At the HSE level, a sodium-for-silicon substitution in Mn5Si3-type Si3Ti5 (1 in 12) shows a ΔE_sub of 6.21 eV.